DFT results

Formula  Space group  Case  Functional  Result
HgBaSe2  Pmc2_1, #26  element: Hg  r2SCAN+rVV10, harmonic  r2SCAN first phonon gap ω_top/ω_bottom (no gap = 1) 1.22; r2SCAN ZPE 18.5 meV atom⁻¹; r²SCAN-calculated S_vib at 298 K 191.2 J/(mol K); average vibrational frequency of Hg (r2SCAN) 65 cm^-1; mean force constant of Hg (r2SCAN) 90 N/m; 1D u_rms(Hg) at 0 K (r2SCAN) 0.0442 Å
inverse perovskite BaLiF3  -  -  r2SCAN, harmonic  r2SCAN first phonon gap ω_top/ω_bottom (no gap = 1) 1; r2SCAN ZPE 45.6 meV atom⁻¹; r²SCAN-calculated S_vib at 298 K 129.5 J/(mol K); octahedral tilt mode frequency (r2SCAN, negative if imaginary) 99 cm^-1
PtMg5Ca18O24  P-1, #2  -  r2SCAN, harmonic  r2SCAN first phonon gap ω_top/ω_bottom (no gap = 1) 1; r2SCAN ZPE 56.5 meV atom⁻¹; r²SCAN-calculated S_vib at 298 K 960 J/(mol K)
NiTh2C  Cmcm, #63  -  r2SCAN, harmonic  r2SCAN first phonon gap ω_top/ω_bottom (no gap = 1) 1.43; r2SCAN ZPE 29.3 meV atom⁻¹; r²SCAN-calculated S_vib at 298 K 149.6 J/(mol K)
AlSr2SiO6  Fm-3m, #225  -  r2SCAN, harmonic  r2SCAN first phonon gap ω_top/ω_bottom (no gap = 1) 1.26; r2SCAN ZPE 70.0 meV atom⁻¹; r²SCAN-calculated S_vib at 298 K 164 J/(mol K)
SnIrTa  P4_2/mmc, #131  -  r2SCAN, harmonic  r2SCAN first phonon gap ω_top/ω_bottom (no gap = 1) 1; r2SCAN ZPE 28.4 meV atom⁻¹; r²SCAN-calculated S_vib at 298 K 103.8 J/(mol K)
NbYB4  P6/mmm, #191  -  r2SCAN, harmonic  r2SCAN first phonon gap ω_top/ω_bottom (no gap = 1) 1.39; r2SCAN ZPE 87.8 meV atom⁻¹; r²SCAN-calculated S_vib at 298 K 76.2 J/(mol K)
Ge2O7B2  Cm, #8  -  r2SCAN, harmonic  r2SCAN first phonon gap ω_top/ω_bottom (no gap = 1) 1.08; r2SCAN ZPE 102.6 meV atom⁻¹; r²SCAN-calculated S_vib at 298 K 191 J/(mol K)